Simulation summary

r²SCAN, harmonic, at constant volume run on Hg2In2S in R-3m finished: lattice specific heat at 298 K in the harmonic approximation (r2SCAN) = 122.5 J/(mol K)
r²SCAN, harmonic, at constant volume run on cubic AlO6SiSr2 in Fm-3m finished: lattice specific heat at 298 K in the harmonic approximation (r2SCAN) = 187 J/(mol K)
r²SCAN+rVV10, harmonic, at constant volume run on Ag2CdSiTe4 in I-42m finished: lattice specific heat at 298 K in the harmonic approximation (r2SCAN) = 191.2 J/(mol K)
r²SCAN, harmonic, at constant volume run on tetragonal HfMoN in P4/nmm finished: lattice specific heat at 298 K in the harmonic approximation (r2SCAN) = 62.1 J/(mol K)
r²SCAN, harmonic, at constant volume run on rhombohedral BiLuO2 in R-3m finished: lattice specific heat at 298 K in the harmonic approximation (r2SCAN) = 86.8 J/(mol K)
r²SCAN, harmonic, at constant volume run on trigonal GeLaO6Sb in P312 finished: lattice specific heat at 298 K in the harmonic approximation (r2SCAN) = 166.5 J/(mol K)
r²SCAN, harmonic, at constant volume run on orthorhombic AlTeTm2 in Cmcm finished: lattice specific heat at 298 K in the harmonic approximation (r2SCAN) = 95.2 J/(mol K)
r²SCAN+rVV10, harmonic, at constant volume run on AgHg2BSe4 in I-4 finished: lattice specific heat at 298 K in the harmonic approximation (r2SCAN) = 184.0 J/(mol K)
r²SCAN, harmonic, at constant volume run on orthorhombic IrOs2Te6 in Pbca finished: lattice specific heat at 298 K in the harmonic approximation (r2SCAN) = 214.2 J/(mol K)
r²SCAN, harmonic, at constant volume run on cubic Fe15Si9Ti4V4 in F-43m finished: lattice specific heat at 298 K in the harmonic approximation (r2SCAN) = 694 J/(mol K)
r²SCAN, harmonic, at constant volume run on orthorhombic B4CoDy in Pbam finished: lattice specific heat at 298 K in the harmonic approximation (r2SCAN) = 97.8 J/(mol K)
r²SCAN, harmonic, at constant volume run on SiO2 in C2/m finished: lattice specific heat at 298 K in the harmonic approximation (r2SCAN) = 41.1 J/(mol K) [expt.: SiO2 (alpha, P3121): heat capacity = 44.43 J/(mol K) (298 K)]
r²SCAN+rVV10, harmonic, at constant volume run on rhombohedral N3Y4 in R-3m finished: lattice specific heat at 298 K in the harmonic approximation (r2SCAN) = 148.4 J/(mol K)
r²SCAN+rVV10, harmonic, at constant volume run on cubic La4Te3Zn in Pm-3m, element: Zn finished: lattice specific heat at 298 K in the harmonic approximation (r2SCAN) = 195.2 J/(mol K)
r²SCAN+rVV10, harmonic, at constant volume run on tetragonal AuTe4Y5 in I4/m, element: Au finished: lattice specific heat at 298 K in the harmonic approximation (r2SCAN) = 242 J/(mol K)
r²SCAN, harmonic, at constant volume run on Ca3AlN3 in P21/c finished: lattice specific heat at 298 K in the harmonic approximation (r2SCAN) = 137.2 J/(mol K)
r²SCAN, harmonic, at constant volume run on hexagonal CaCu2Ga in P63/mmc, element: Ga finished: lattice specific heat at 298 K in the harmonic approximation (r2SCAN) = 95.2 J/(mol K)
r²SCAN, harmonic, at constant volume run on MgHf3N4 in Pm-3m finished: lattice specific heat at 298 K in the harmonic approximation (r2SCAN) = 153.6 J/(mol K)
r²SCAN, harmonic, at constant volume run on LaScTeO6 in P-31c finished: lattice specific heat at 298 K in the harmonic approximation (r2SCAN) = 169.2 J/(mol K)
r²SCAN, harmonic, at constant volume run on orthorhombic O4S3Y4 in Amm2 finished: lattice specific heat at 298 K in the harmonic approximation (r2SCAN) = 230 J/(mol K)
r²SCAN, harmonic, at constant volume run on Hf2N in P42/mnm finished: lattice specific heat at 298 K in the harmonic approximation (r2SCAN) = 63.6 J/(mol K)
r²SCAN+rVV10, harmonic, at constant volume run on cubic As3Ga4Sb in P-43m finished: lattice specific heat at 298 K in the harmonic approximation (r2SCAN) = 186.4 J/(mol K)
r²SCAN, harmonic, at constant volume run on orthorhombic SnYZr2 in Cmcm finished: lattice specific heat at 298 K in the harmonic approximation (r2SCAN) = 96.0 J/(mol K)
r²SCAN+rVV10, harmonic, at constant volume run on tetragonal Rh2ScTe2Tm in I-42d finished: lattice specific heat at 298 K in the harmonic approximation (r2SCAN) = 142.8 J/(mol K)